Compound	Space group	Theory	Result
AmFeLaKO<sub>6</sub>	F-43m, no. 216	r²SCAN+U	electron density-of-states effective mass 2.5 m_e; N<sub>C</sub> (300 K) 9.9e+19 cm^-3; spacing of the two lowest conduction bands in the spin channel of the CBM 0.90 eV; separation between the spin-up and spin-down conduction band minima 1.01 eV; m<sub>h</sub>* 2.4 m_e; valence-band density-of-states effective mass 3.7 m_e
GdKSe<sub>4</sub>	P4/nbm, no. 125	r²SCAN+rVV10	electron density-of-states effective mass 2.5 m_e; N<sub>C</sub> (300 K) 9.9e+19 cm^-3; spacing of the two lowest conduction bands in the spin channel of the CBM 0.21 eV; m<sub>h</sub>* 0.51 m_e; valence-band density-of-states effective mass 1.1 m_e; effective density of states in the valence band at 300 K 2.9e+19 cm^-3
BaNb2N4	Cc	r²SCAN	electron density-of-states effective mass 2.8 m_e; N<sub>C</sub> (300 K) 1.2e+20 cm^-3; energy separation to the next conduction band 0.00 eV; m<sub>h</sub>* 3.6 m_e; valence-band density-of-states effective mass 3.7 m_e; effective density of states in the valence band at 300 K 1.8e+20 cm^-3
Hf<sub>3</sub>PbRb<sub>2</sub>O<sub>8</sub>	R3m, no. 160	r²SCAN	electron density-of-states effective mass 1.2 m_e; N<sub>C</sub> (300 K) 3.1e+19 cm^-3; energy separation to the next conduction band 0.37 eV; m<sub>h</sub>* 3.2 m_e; valence-band density-of-states effective mass 8.5 m_e; effective density of states in the valence band at 300 K 6.2e+20 cm^-3
Sn<sub>2</sub>PrBaS<sub>6</sub>	Pmc2<sub>1</sub>, no. 26	r²SCAN	electron density-of-states effective mass 0.31 m_e; N<sub>C</sub> (300 K) 4.4e+18 cm^-3; energy separation to the next conduction band 0.34 eV; m<sub>h</sub>* 5.1 m_e; valence-band density-of-states effective mass 4.0 m_e; effective density of states in the valence band at 300 K 2e+20 cm^-3
InSb<sub>2</sub>O<sub>4</sub>Cl	P4/mmm, no. 123	r²SCAN	electron density-of-states effective mass 0.29 m_e; N<sub>C</sub> (300 K) 3.9e+18 cm^-3; energy separation to the next conduction band 1.69 eV; m<sub>h</sub>* 0.80 m_e; valence-band density-of-states effective mass 1.4 m_e; effective density of states in the valence band at 300 K 4e+19 cm^-3
K2HgPaI6	R3	r²SCAN+rVV10	electron density-of-states effective mass 11 m_e; N<sub>C</sub> (300 K) 9e+20 cm^-3; spacing of the two lowest conduction bands in the spin channel of the CBM 0.01 eV; separation between the spin-up and spin-down conduction band minima 0.51 eV; valence-band density-of-states effective mass 18 m_e; effective density of states in the valence band at 300 K 1.9e+21 cm^-3
C<sub>9</sub>H<sub>13</sub>NOS<sub>2</sub>	P2<sub>1</sub>/m, no. 11	r²SCAN+rVV10	electron density-of-states effective mass 12 m_e; N<sub>C</sub> (300 K) 9.8e+20 cm^-3; energy separation to the next conduction band 0.00 eV; m<sub>h</sub>* 12 m_e; valence-band density-of-states effective mass 10 m_e; effective density of states in the valence band at 300 K 8e+20 cm^-3